We ran HSE on LuZnSn [P6₃/mmc] (remark: doubtful: it includes the strain energy of another functional's geometry) and found that its energy of formation is -0.49 eV/atom.
We ran r²SCAN on Zn₃TeO₆ (zinc orthotellurate) [C2/c] and found that its elastic constant (C46) is 8.7 GPa.
We ran r2SCAN+rVV10 on Cs₂Te₃ [Cmc2₁] and found that its net moment is 0.00 μB/atom.
We ran r2SCAN+U on In₂CrVO₆ [R3] and found that its mean Bader charge (In) is 1.95 e, its mean Bader charge (Cr) is 1.88 e, its mean Bader charge (V) is 1.97 e and its mean Bader charge (O) is -1.29 e.
We ran r²SCAN on a neutral lithium-on-tin antisite (site 1 of 2) in NaLiSn₂Br₆ [R3] (simulation box of 30 atoms) (remark: doubtful: the moment doesn't fit the electron count, so bands are partly filled on this k-mesh) and found that its net spin moment of the cell is 0.778 μB and its largest spin moment on one atom is 0.207 μB.
When Fr2RbScCl6 [Fm-3m] is calculated with r2SCAN+rVV10, the mean electron mass is 3.20 m_e.
When SrGeSe2 [Pmn21] is calculated with r2SCAN+rVV10, the electron mass (along c) is 0.25 m_e, the electron mass (along a) is 0.45 m_e and the electron mass (along b) is 50 m_e.
When Ga₂BP₃ [P3m1] is calculated with PET-OMAD-S (machine-learned potential), the bulk modulus is 98 GPa.
When Rb₂NaUTe₄ [P2/m] is calculated with r2SCAN+rVV10, the cohesive energy is 3.44 eV/atom, the density is 5.18 g/cm³ and the formation energy with spin-orbit coupling is -1.102 eV/atom.
When BaCoOsO₆ [P312] is calculated with r2SCAN+U, the mean phonon frequency (Ba) is 88 cm-1, the mean phonon frequency (Co) is 335 cm-1, the mean phonon frequency (Os) is 201 cm-1 and the mean phonon frequency (O) is 462 cm-1.
When marcasite-type MnSb2 [Pnnm] is calculated with r²SCAN, the elastic constant (C44) is 26.8 GPa, the elastic constant (C55) is 44.0 GPa and the elastic constant (C66) is 52.0 GPa.
When a fluorine-on-oxygen antisite in Y(SeO₃)F [P2₁/m] (on the 2e position, fractional coordinates 0.08, 0.25, 0.48) is calculated with r2SCAN with HSE06 band edges, the zero phonon line (hole capture at charge -1) is 3.25 eV, the relaxation energy (hole capture at charge -1) is 1.25 eV, the mean phonon energy (hole capture at charge -1) is 60 meV, the classical barrier to nonradiative capture (hole capture at charge -1) is 0.81 eV, the emission peak if radiative (hole capture at charge -1) is 2.00 eV and the emission width at 300 K (hole capture at charge -1) is 0.71 eV.
When Ba₂ZnTe₂F₂ [P4̄m2] (+3.38% [001]/[100] shear strain) is calculated with HISS, the calculated band gap is 2.70 eV.
We ran r2SCAN+U on LiMgCrO₄ [Cmcm] and found that its electron mass (along c) is 8.6 m_e, its electron mass (along b) is 11 m_e and its electron mass (along a) is 20 m_e.
We ran r2SCAN+rVV10 on La₂Co [C2/m] and found that its mean interband ε2 from 800 to 2500 nm is 41.
We ran r2SCAN+rVV10 with HSE06 band edges on Se vacancy in BiAsSe3 [R3m] (site 3a at 0 0 0.82, in the growth that favours it most) (remark: further charges may be stable) and found that its formation energy with Fermi level at valence band top (charge +2) is -0.74 eV and its formation energy with Fermi level at valence band top (charge 0) is 0.68 eV.